Within r²SCAN+rVV10, CuNiSrBa (R3m) is found to have a barium 5p occupation number per atom of 6.0, a Ba 5p-band center vs. EF (occupied states) of -14.04 eV, a nickel 3d occupation number per atom of 9.1, a Ni 3d-band center vs. EF (occupied states) of -1.34 eV, a copper 3d occupation number per atom of 9.8 and a Cu 3d-band center vs. EF (occupied states) of -3.10 eV.

Pd₅La₃Ge (Imma) was studied in r²SCAN, where its lanthanum 5d occupation number per atom equals 2.0, its La 5d-band center vs. EF (occupied states) equals -2.40 eV, its lanthanum 4f occupation number per atom equals 0.2, its La 4f-band center vs. EF (occupied states) equals -2.25 eV, its palladium 4d occupation number per atom equals 9.3 and its Pd 4d-band center vs. EF (occupied states) equals -3.11 eV.

Within r²SCAN, Sc2Mo4Ni3C3 (C2/c) is found to have a scandium 3d occupation number per atom of 1.8, a Sc 3d-band center vs. EF (occupied states) of -2.56 eV, a molybdenum 4d occupation number per atom of 5.2, a Mo 4d-band center vs. EF (occupied states) of -3.51 eV, a nickel 3d occupation number per atom of 8.7 and a Ni 3d-band center vs. EF (occupied states) of -2.09 eV.

GaIrRhHf (I4̄m2) was studied in r²SCAN, where its hafnium 5d occupation number per atom equals 2.9, its Hf 5d-band center vs. EF (occupied states) equals -3.53 eV, its rhodium 4d occupation number per atom equals 8.3, its Rh 4d-band center vs. EF (occupied states) equals -3.01 eV, its iridium 5d occupation number per atom equals 8.0 and its Ir 5d-band center vs. EF (occupied states) equals -3.24 eV.

Within r²SCAN, CaFe2O4-type Gd₂BaO₄ is found to have a barium 5p occupation number per atom of 5.9, a mean energy of the filled barium 5p states measured from the valence band edge of -10.83 eV, a gadolinium 5d occupation number per atom of 1.3, a mean energy of the filled gadolinium 5d states measured from the valence band edge of -1.95 eV, a gadolinium 4f occupation number per atom of 7.1 and a mean energy of the filled gadolinium 4f states measured from the valence band edge of -2.04 eV.

Within r²SCAN+rVV10, In9SnTe6 (I4/m) is found to have a tellurium 5s occupation number per atom of 1.7, a Te 5s-band center vs. EF (occupied states) of -11.21 eV, a tellurium 5p occupation number per atom of 4.2 and a Te 5p-band center vs. EF (occupied states) of -2.83 eV.

Sn₆AgNi (R3̄) was studied in r²SCAN, where its nickel 3d occupation number per atom equals 8.9, its Ni 3d-band center vs. EF (occupied states) equals -2.23 eV, its silver 4d occupation number per atom equals 9.8, its Ag 4d-band center vs. EF (occupied states) equals -5.13 eV, its tin 5s occupation number per atom equals 1.6 and its Sn 5s-band center vs. EF (occupied states) equals -6.88 eV.

Co₃La₂SrO₉ (C2/c) was studied in r²SCAN+U, where its oxygen 2p occupation number per atom equals 5.0 and its O 2p-band center vs. EF (occupied states) equals -3.07 eV.